Calculations on the lead strontium titanium oxide PbSrTi₂O₆ (space group P-6m2, No. 187) with r²SCAN yield a cell volume (10 atoms) of 135.3 Å³ and a volume per atom of 13.53 Å³.

Calculations on the La-Ag compound LaAg₅ (space group P6/mmm, No. 191) with r²SCAN yield a cell volume (6 atoms) of 127.4 Å³.

Calculations on the lanthanum nickel palladium oxide La₄Ni₃PdO₁₀ (space group P-1, No. 2) with PBEsol (remark: doubtful) yield a cell volume of 224.8 Å³, a number of atoms in the cell of 18 and a volume per atom of 12.49 Å³.

Calculations on Y2CoMnO6 (space group Cm) with HSE06 yield a cell volume (60 atoms) of 749.4 Å³.

Calculations on TaMnNi2 (space group I4/mmm) with PET-OMat-S (machine-learned potential) yield a cell volume (Z = 2) of 100.6 Å³ and a volume per atom of 12.58 Å³.

Calculations on Li2TaNbO6 (space group R3) with LDA yield a cell volume (hexagonal axes) of 305.7 Å³, a number of atoms in the cell of 30 and a volume per atom of 10.19 Å³.

With r²SCAN, we obtain for the silver copper iodide Ag₅Cu₂I₈ (space group P-42m, No. 111) a cell volume of 513.3 Å³ and a number of atoms in the cell of 15.

With PBEsol, we obtain for LiYS2 (space group R3m) a cell volume (hexagonal axes, Z = 3) of 246.8 Å³ and a volume per atom of 20.57 Å³.

Calculations on MnCoPd2 (space group Pmmm) with PET-OMat-S (machine-learned potential) yield a cell volume of 56.21 Å³ and a number of formula units Z of 1.

With TM, we obtain for HfNb₆C₂N₅ (space group Imm2, No. 44) a cell volume (28 atoms) of 306.9 Å³.

Calculations on AlBS₃ (space group P-31m, No. 162) with r2SCAN+D4 yield a cell volume (Z = 2) of 176.3 Å³.

With HSE12s, we obtain for the magnesium scandium nitride MgSc₂N (space group R-3m, No. 166) a cell volume (hexagonal axes) of 210.7 Å³ and a number of formula units Z of 3.

Calculations on Cs3HgCd2F9 (space group P-3m1) with r²SCAN yield a cell volume (15 atoms) of 275.6 Å³.

Calculations on CsCl-type LuPd (space group Pm-3m) with r²SCAN yield a cell volume (Z = 1) of 40.12 Å³.

Calculations on the Nb-Co-Cu compound Nb₂Co₂Cu (space group P4/mbm, No. 127) with PET-OMat-S (machine-learned potential) yield a cell volume of 142.1 Å³ and a number of formula units Z of 2.

Calculations on the barium nitride BaN₂ (space group Pnma, No. 62) with r2SCAN+D3 yield a cell volume (12 atoms) of 219.1 Å³.